DFT (r2SCAN) predicts that SrScPt2Zn2 (P-3m1) has an elastic modulus c11 of 132 GPa, an elastic modulus c12 of 99.4 GPa, an elastic modulus c13 of 47.0 GPa, an elastic modulus c33 of 92.6 GPa, an elastic modulus c44 of 23.0 GPa and an elastic modulus c14 of 1.9 GPa. r²SCAN+U+rVV10 gives YInVCl6 (P-31c) a distance between the nearest vanadium and chlorine atoms of 2.50 angstrom, a distance between the nearest yttrium and chlorine atoms of 2.64 angstrom and a distance between the nearest indium and chlorine atoms of 3.12 angstrom. r²SCAN+rVV10 gives Cs2SnTe2Se (C2/m) a first-order pressure coefficient of the electronic gap of -81.8 meV/GPa, a calculated band gap volume deformation potential of 0.86 eV, a calculated aV (lowest direct gap) of 0.86 eV and a bulk modulus of 10.5 GPa. DFT (r2SCAN) predicts that LaAgAs (P6_3/mmc) has a mean La Bader volume of 23.5 Å3, a mean Ag Bader volume of 22.0 Å3 and a mean As Bader volume of 26.3 Å3. r²SCAN+rVV10 gives Y6Sn2SbSe3 (C2/m) an avg. Bader charge (Y) of 1.71 e, an avg. Bader charge (Sn) of -1.94 e, an avg. Bader charge (Sb) of -1.80 e and an avg. Bader charge (Se) of -1.53 e. DFT (r2SCAN) predicts that RhPt (P4/mmm) has a mean Rh Bader volume of 13.5 Å3 and a mean Pt Bader volume of 15.5 Å3. r²SCAN+U and HSE06 gives Ca3Mo2O7 (Cc) an ε_inf of 5.27, a lattice contribution to the static dielectric constant of 11.6, a refractive index of 2.30, a n_max − n_min of 0.073, a normal-incidence reflectance below the band gap of 0.155 and an electronic contribution to the polarizability of 21.4 Å³ per formula unit. rMS-RPBEl gives bismuth incorporated on the germanium sublattice (next to 6 Te) in Sn2Ge4SeTe5 (Pm) (1 in 8) a calculated highest occupied to lowest unoccupied eigenvalue gap of 0.000 eV. r²SCAN with HSE06 band edges gives the TiCo2/4H-SiC (000-1) interface (remark: this method failed its lab check) an Ec − EF at the interface of 1.07 eV and an EF − Ev at the interface of 2.07 eV. r²SCAN+rVV10 predicts that Rb2Cu2PaTe4 (C2/m) has an E_above_hull of 0.0 meV atom⁻¹, an atomisation energy per atom of 3.87 eV/atom, a theoretical density of 6.09 g/cm^3 and an energy of formation including the spin-orbit interaction of -0.884 eV/atom. DFT (r2SCAN) predicts that Mg6Sn2N (Fm-3m) has a V/N of 19 A^3/atom. r²SCAN+SOC predicts that a Zr2MoB6(10-10) slab (P6/mmm) (13.9 Å film) has a work function φ of 4.1 eV. DD-RSH-CAM predicts that silicon incorporated on the aluminum sublattice in huntite-type YAl3(BO3)4 has a (+/0) charge transition level above the VBM of 7.88 eV, a (+/0) charge transition level below the CBM of 1.76 eV, a (0/-) charge transition level above the VBM of 7.94 eV and a (0/-) charge transition level below the CBM of 1.70 eV. r²SCAN+U predicts that NaNiF3 (Cmcm) has a first-order pressure coefficient of the electronic gap of 1.2 meV/GPa, a calculated band gap volume deformation potential of -0.09 eV, a calculated aV (lowest direct gap) of -0.35 eV, a d ln M/d ln V of 0.00 and a bulk modulus of 75.7 GPa. DFT (r2SCAN) gives YAu2Zn2Ga (P-3m1) a distance between the nearest gold and zinc atoms of 2.59 angstrom, a distance between the nearest zinc and gallium atoms of 2.92 angstrom and a distance between the nearest yttrium and gold atoms of 3.08 angstrom. DFT (r2SCAN) gives LaIr4Ge2 (P4_2/mnm) an imaginary dielectric function ε2 (interband only) at 3 eV of 18 and an imaginary dielectric function ε2 (interband only) at 5 eV of 9.3. r²SCAN+rVV10 predicts that FrAg3S2 (P-3m1) has a conduction-band effective mass parallel to the ab plane of 0.56 m₀ and an electron m* (∥ c) of 0.53 m₀. DFT-PBEsol gives IrSi2 (Pnnm) a bulk modulus B of 185 GPa. DFT (r2SCAN) predicts that Y2ZnS4 (Pnma) (at 600 K) has an intragrain lattice thermal conductivity along a for a grain size of 100 nm of 1.3 W/m·K, a κL along b in a single 100 nm grain of 1.7 W/m·K and a κL along c in a single 100 nm grain of 1.6 W/m·K. DFT (r2SCAN) predicts that ZrPd8Bi2 (P-1) has a ρλ along the worst axis of 20.6 ×10⁻¹⁶ Ω m². r²SCAN with HSE06 band edges gives chlorine incorporated on the sulfur sublattice in RbPt2S3 (R-3m) (in the growth that favours it most) a defect formation energy at the valence band maximum (q = +1) of 1.10 eV, a defect formation energy at the valence band maximum (q = 0) of 2.29 eV and a defect formation energy at the valence band maximum (q = -1) of 4.13 eV. DFT (r2SCAN) gives Ti3Ta3Al2C4 (P3m1) a resistivity ρ at 300 K of 34 μΩ cm. r²SCAN+rVV10 gives Sc7Sb3Te6 (P-31m) a bulk modulus B of 50 GPa. DFT (r2SCAN) predicts that a neutral Al-on-In antisite (site 2 of 2) in ScIn2AlO6 (R3) (40-atom cell, from the pure elements) has a defect formation energy of -3.1 eV.